## Cs2CeHoSe4 (P-3m1)
r²SCAN+rVV10 results
unit cell volume (Z = 1): 264.7 Å³

## V3CoNi2Si3 (P3m1)
SevenNet-0 (machine-learned potential) results
unit cell volume (Z = 1): 123.2 Å³

## intermetallic MgScCu₂ (Fm3̄m)
revTPSS results
unit cell volume: 253.7 Å³
number of formula units Z: 4

## Si₆GeCSn₄ (C2)
HISS results
unit cell volume (Z = 2): 533.6 Å³

## C₅₂H₃₂N₆ (P1̄)
HSE06+D3 results
unit cell volume: 928.6 Å³
number of formula units Z: 1
volume per atom: 10.32 Å³

## ordered ZnSe₀.₂₅S₀.₇₅ (Pmn2₁)
r²SCAN results
unit cell volume: 325.4 Å³
number of atoms in the cell: 16

## CdGaAsSe (R3m)
HSE12 results
unit cell volume (hexagonal axes, 12 atoms): 305.1 Å³
volume per atom: 25.42 Å³

## copper titanate (P1)
r²SCAN+U results
unit cell volume: 203.2 Å³
number of atoms in the cell: 20

## NbTi3Si4 (Pmm2)
r²SCAN results
unit cell volume (Z = 1): 120.9 Å³

## intermetallic CoCu₄In₃ (P3m1)
GGA-PBEsol results
unit cell volume: 127.7 Å³
number of atoms in the cell: 8

## intermetallic Nb₈Zr (C2/m)
r²SCAN results
unit cell volume (18 atoms): 333.2 Å³
volume per atom: 18.51 Å³

## intermetallic Y₂CoIn₈ (P4/mmm)
GGA-PBEsol results
unit cell volume (Z = 1): 245.3 Å³

## Ag₂HgGeTe₂S₂ (C2)
r²SCAN+rVV10 results
unit cell volume (16 atoms): 423.0 Å³

## ScWO₄ (scandium tungsten oxide) (Cmmm)
GGA-PBEsol results
unit cell volume: 137.9 Å³
number of atoms in the cell: 12
volume per atom: 11.50 Å³

## InTlF₆ (indium thallium fluoride) (R3̄)
r²SCAN results
remark: doubtful: it relaxed to a cell whose proportions differ from the given one's by over 8%
unit cell volume (hexagonal axes, Z = 3): 360.1 Å³

## PaFe3B (Pm-3m)
r²SCAN results
unit cell volume (Z = 1): 61.65 Å³
volume per atom: 12.33 Å³